First-principles data

With DFT-r2SCAN, we obtain for Na2BeSiO4 (P2_1/c) a principal component of the electric field gradient at the beryllium site of 0.27 ×10²¹ V/m², an EFG asymmetry parameter η at the Be site of 0.86, a magnitude of the Be quadrupole coupling constant of 0.349 MHz, a highest pure quadrupole resonance frequency of beryllium of 0.195 MHz, a principal component of the electric field gradient at the silicon site of -1.93 ×10²¹ V/m² and an EFG asymmetry parameter η at the Si site of 0.44. Calculations on Hg2(H4TeO6)(H6TeO6)·2H2O (P-1) with r2SCAN+rVV10 yield an atomic volume of 10.2 Å³/atom. Calculations on Sr2NiHfS5 (Cmc2_1) with DFT-r2SCAN yield an E_f of -1.77 eV atom⁻¹. Calculations on C on P's site in CdSiAsP (Cc) with DFT-HSE06 yield a (0/-) defect level above the top of the valence band of 0.02 eV and a (0/-) defect level below the bottom of the conduction band of 1.79 eV. With DFT-HSE06, we obtain for Ag2Cu5 (I4/mmm) (started as I4/mmm) an E_f of 0.04 eV atom⁻¹. Calculations on LuZn3P3 (P63/mmc) with DFT-r2SCAN yield an electron band mass of 0.42 m_0. Calculations on RhCu2Au (P4/mmm) with DFT-r2SCAN yield a perceptual lightness L* of 84, a CIELAB a* of -1, a b* of 4 and a chroma in the CIE L*a*b* colour space of 4. Calculations on Cs2NaRhCl6 (P-3m1) with DFT-PBEsol yield a bulk modulus B0 of 9 GPa. Calculations on Ta2TiSi3C6 (P3m1) ((11-20) in-plane biaxial strain of +1%) with DFT-HSE06 yield a strain-induced change in total energy of 3.049 meV/atom and a half-trace of the in-plane stress tensor (compression negative) of 4.212 GPa. Calculations on a FeCo6Pd(11-20) slab (P3m1) (6.3 Å thick film) with DFT-PBEsol yield a D(E) averaged from about 0.2 eV below to about 0.2 eV above EF of 1.040 states/eV per atom, a spin polarization ratio near the Fermi energy of -67.57 % and a maximum spin magnetic moment on a single atom of 2.891 μB. With DFT-r2SCAN, we obtain for Bi2PdZrO6 (C2) a shear modulus G of 38.9 GPa, an elastic modulus of 104 GPa, a Poisson's ratio of 0.34, a density of 8.35 g/cm³, a K of 97.8 GPa and a universal anisotropy index (5G_V/GR + KV/KR − 6) of 2.7. With DFT-r2SCAN, we obtain for Ca6FeN5 (P63/mcm) a magnetic moment per atom of 0.00 μ_B/atom. With DFT-r2SCAN, we obtain for Rh2PdSn4 (R-3m) an electron occupation of the 5p subshell per tin atom of 2.4 and an occupied Sn 5p band center relative to the Fermi level of -3.36 eV. With DFT-r2SCAN, we obtain for Ni2Al9 (P2_1/c) a Ni 3d projected DOS at the Fermi level (states/eV per Ni atom) of 0.32 and an Al 3p projected DOS at the Fermi level (states/eV per Al atom) of 0.23. With r2SCAN+D3(BJ), we obtain for C4H4N8O2 (P2_1/c) (remark: without LO-TO splitting) an ω_max(Γ) of 3398 cm⁻¹. With DFT-r2SCAN, we obtain for K2HfCl2I4 (C2/m) (+1.2% uniaxial strain along [001]) (remark: without LO-TO splitting) an ω_max(Γ) of 296 cm⁻¹. With DFT-r2SCAN, we obtain for Sr8Fe3N8 (C2/m) an elastic stiffness constant C46 of 2.2 GPa. With DFT-r2SCAN, we obtain for a Ga3AlP4(1 0 0) slab (P-43m) (terminated by a half-occupied layer of Ga, with 2 P beneath, from the bulk band edges) a surface ionisation energy of 5.23 eV. Calculations on MgSnGeCl6 (P4_2nm) with r2SCAN+rVV10 yield an average Bader volume of Mg of 5.6 Å^3, an average Bader volume of Sn of 21.9 Å^3, an average Bader volume of Ge of 16.6 Å^3 and an average Bader volume of Cl of 31.8 Å^3. With r2SCAN+U, we obtain for Ca2VO3 (P-3m1) an electron band mass of 1.40 m_0. With DFT-r2SCAN, we obtain for CaY2PtO6 (P2_1/c) an ion-clamped dielectric constant of 4.69, an ε_ion of 15.1, a n of 2.16, a double refraction of 0.066, a normal-incidence reflectivity from ε∞ of 0.135 and an electronic dipole polarizability of 16.7 Å³ per formula unit. Calculations on Y5Zn4Al (P4/mmm) with DFT-r2SCAN yield a bare conduction-electron plasma energy Ep of 3.62 eV, a lowest principal unscreened plasma frequency of 3.09 eV, an energy of the lowest plasmon mode of 12.86 eV, a total solar absorptance of an opaque surface of 47 %, a visible light transmission (VLT) through a 10 nm film of 24 % and a width of the energy range where the principal components of Re ε differ in sign of 0.00 eV. With DFT-r2SCAN, we obtain for CeAgAl3 (I4mm) an E_f of -0.42 eV atom⁻¹. With r2SCAN+rVV10, we obtain for BaCaPCl (R3m) a ΔE(VB1–VB2) of 0.00 eV. Calculations on Ca2NpTcN5 (Cmc2_1) with DFT-r2SCAN yield an E_above_hull of 22 meV/atom, a cohesion energy of 5.32 eV atom⁻¹, a density of 6.56 g/cm³ and an energy of formation including the spin-orbit interaction of -1.040 eV atom⁻¹. Calculations on a Ti2ZnAl(1 1 0) slab (P4/mmm) with DFT-r2SCAN yield an E_surf of 1.75 J/m². Calculations on CoNi7 (P-6m2) with DFT-r2SCAN yield a calculated Eg of 0.00 eV. Calculations on Mg3Y2CuAu (C2) (C2 configuration) with SevenNet-l3i5 (machine-learned potential) yield an aggregate shear-wave velocity VS of 1.740 km s⁻¹ and a θD from elastic constants of 203.0 K. With r2SCAN+rVV10 with HSE06 band edges, we obtain for the PrMg2(111)/hexagonal GaN(10-10) interface (remark: this method failed a lab check: a barrier's change between two metals on one substrate; 4f levels left out) an n-type Schottky barrier height of 0.622 eV and a p-type Schottky barrier height of 2.58 eV. Calculations on BiInSe3 (R3m) with G₀W₀@r2SCAN (with r2SCAN's spin-orbit coupling added) yield a calculated Eg^dir (G0W0+SOC) of 0.62 eV and a calculated difference between the direct and fundamental band gaps (G0W0+SOC) of 0.07 eV. Measurements on Zn3(PO4)2 (phase not stated) find a formation enthalpy of -2892 kJ/mol (298 K). Calculations on alpha-Zn3(PO4)2 with DFT-r2SCAN yield an E_f of -2.13 eV atom⁻¹. With DFT-r2SCAN, we obtain for chlorine in an interstitial site at the interface of a NiSi2(111) film on Si(111) with type-B orientation (1.95×10¹⁴ cm⁻²) (remark: another sort of site lies lower; an idealized interface; this method failed its lab check) a Schottky barrier height for electrons of 0.16 eV and a hole Schottky barrier height of 0.62 eV.